Simulation summary

intermetallic FePtPd₂ (space group P3m1, No. 156), spins parallel by MS-B86bl => net moment 0.96 μB/atom
AlSiAsO5 (space group C2/c), temperature: 300 by Boltzmann equation in PET-MAD, on a structure that the potential relaxed and DFT didn't => mean lattice thermal conductivity at 300 K by the Boltzmann equation in a learned potential 5.32 W/(m K), lattice thermal conductivity in its best direction at 300 K by the Boltzmann equation in a learned potential 7.56 W/(m K), lattice thermal conductivity in its worst direction at 300 K by the Boltzmann equation in a learned potential 2.66 W/(m K), ratio of the best direction's lattice thermal conductivity to the worst's at 300 K by the Boltzmann equation in a learned potential 2.84, mean lattice thermal conductivity with one isotope of each element at 300 K by the Boltzmann equation in a learned potential 5.33 W/(m K), share of the lattice thermal conductivity that is tunnelling between modes at 300 K by the Boltzmann equation in a learned potential 8.86 %
film of HfGe₂ on β-Ga₂O₃ (-201) by DFT (r2SCAN) => interface energy -2.11 J/m²
Sr2GeTe4 (space group P21/m) by r2SCAN and r2SCAN+rVV10 (remark: has imaginary modes) => electronic permittivity 7.58, refractive index 2.75, birefringence 0.195, reflectance below the gap 0.218, electronic polarisability 39.9 Å³ per formula unit, highest polar longitudinal frequency 246 cm-1
intermetallic HfTaNb₁₄ (space group Cmmm, No. 65) by DFT (r2SCAN) => states at Fermi level with spin-orbit coupling 1.40 per eV per atom, cohesive energy with spin-orbit coupling 6.39 eV/atom
SnNS (space group P2₁/c, No. 14), n-type conduction by HSE06 + SOC => Seebeck coefficient at 900 K (doping 1e+18 per cm³) -655 μV/K, Seebeck coefficient at 900 K (doping 1e+19 per cm³) -457 μV/K, Seebeck coefficient at 900 K (doping 1e+20 per cm³) -264 μV/K, Seebeck coefficient at 900 K (doping 1e+21 per cm³) -107 μV/K
mercury indium aluminum telluride (HgInAlTe₄) (space group I-4, No. 82) by HLE17 => hole mass (harmonic mean over directions) 0.319 m_e
palladium tin selenide (PdSnSe₃) (space group C2/m, No. 12), at 300 K by r2SCAN+rVV10 => median free path (heat carriers) 32 nm, median speed (heat carriers) 1.9 km/s, median lifetime (heat carriers) 14 ps